Computed values

RbAuPaSe3 (space group Cmcm) by r2SCAN+rVV10 -> nearest neighbours (Au–Se) 2.57 Å, nearest neighbours (Pa–Se) 2.89 Å, nearest neighbours (Rb–Se) 3.42 Å
Cs2LaNpS4 (space group P-3m1) by r2SCAN+rVV10 -> nearest neighbours (Np–S) 2.86 Å, nearest neighbours (La–S) 2.90 Å, nearest neighbours (Cs–S) 3.50 Å
Rb4AgI2Br (space group P2/m) by r2SCAN+rVV10 -> nearest neighbours (Rb–Br) 3.48 Å, nearest neighbours (Rb–Ag) 3.54 Å, nearest neighbours (Rb–I) 3.60 Å
CsLiPuBr6 (space group P-31c) by r2SCAN+rVV10 -> nearest neighbours (Li–Br) 2.73 Å, nearest neighbours (Pu–Br) 2.76 Å, nearest neighbours (Cs–Br) 3.56 Å
MnAl2H5 (space group I4mm) by DFT-r2SCAN -> nearest neighbours (Mn–H) 1.53 Å, nearest neighbours (Al–H) 2.08 Å
Cs4PtP2 (space group R-3m) by r2SCAN+rVV10 -> nearest neighbours (Pt–P) 2.24 Å, nearest neighbours (Cs–P) 3.56 Å, nearest neighbours (Cs–Pt) 3.64 Å
MgPd14Zn (space group P4/mmm) by DFT-r2SCAN -> nearest neighbours (Pd–Zn) 2.73 Å, nearest neighbours (Mg–Pd) 2.74 Å, nearest neighbours (Pd–Pd) 2.74 Å
CoOs(NH3)6(SCN)6 (space group P-1) by r2SCAN+rVV10 -> nearest neighbours (N–H) 1.02 Å, nearest neighbours (C–N) 1.17 Å, nearest neighbours (C–S) 1.65 Å, nearest neighbours (Co–N) 1.95 Å, nearest neighbours (Os–S) 2.37 Å
YPSe4 (space group P21/c) by r2SCAN+rVV10 -> nearest neighbours (P–Se) 2.16 Å, nearest neighbours (Y–Se) 2.86 Å
BaZnTeO5 (space group C2/c) by DFT-r2SCAN -> nearest neighbours (Te–O) 1.92 Å, nearest neighbours (Zn–O) 1.95 Å, nearest neighbours (Ba–O) 2.65 Å
Mg2Pd3Ga2 (space group C2/m) by DFT-r2SCAN -> nearest neighbours (Pd–Ga) 2.49 Å, nearest neighbours (Mg–Pd) 2.65 Å
Ti2CoZn2 (space group I4/mmm) by DFT-r2SCAN -> nearest neighbours (Ti–Co) 2.58 Å, nearest neighbours (Zn–Zn) 2.61 Å
Ag3CdF7 (space group Cm) by DFT-r2SCAN -> nearest neighbours (Ag–F) 2.10 Å, nearest neighbours (Cd–F) 2.20 Å
Sc6SbSe4 (space group Cmcm) by DFT-r2SCAN -> nearest neighbours (Sc–Se) 2.60 Å, nearest neighbours (Sc–Sb) 2.89 Å
Eu2Ni4GeSi3 (space group P4mm) by DFT-r2SCAN -> nearest neighbours (Ni–Si) 2.29 Å, nearest neighbours (Ni–Ge) 2.36 Å, nearest neighbours (Eu–Ge) 3.12 Å, nearest neighbours (Eu–Si) 3.12 Å
Mg6ZnCoO8 (space group P4/mmm) by r2SCAN+U -> nearest neighbours (Co–O) 2.11 Å, nearest neighbours (Mg–O) 2.11 Å, nearest neighbours (Zn–O) 2.11 Å